Simulation summary

DFT (r2SCAN) predicts that Ti₃C₂Al MAX phase has a volume of the unit cell (12 atoms) of 152.3 Å³. MS2 predicts that spinel mercury chromium selenide has a volume of the conventional unit cell of 1253 Å³ and a number of atoms in the cell of 56. PET-MAD-S 1.6 (machine-learned potential) gives ScAlN₂ [C2/m] a volume of the unit cell of 236.9 Å³ and a number of formula units Z of 6. hybrid DFT (HSE06) gives Sc2Pd2Zn [C2/m] a volume of the conventional unit cell of 181.7 Å³ and a number of formula units Z of 2. r2SCAN+rVV10 gives AgSbTe [Pnma] a unit cell volume of 391.2 Å³ and a number of formula units Z of 4. MACE-MPA-0 (machine-learned potential) predicts that NbMnGe [P6̄2m] has a unit-cell volume of 134.7 Å³, a number of atoms in the cell of 9 and a volume per atom of 14.97 Å³. MEAM (force field) predicts that titanium monoaluminide [P6̄m2] has a unit-cell volume of 33.53 Å³, a number of atoms in the cell of 2 and a volume per atom of 16.77 Å³. r2SCAN+rVV10 gives aluminium monoselenide [P6₃/mmc] a unit cell volume of 200.2 Å³ and a number of formula units Z of 4.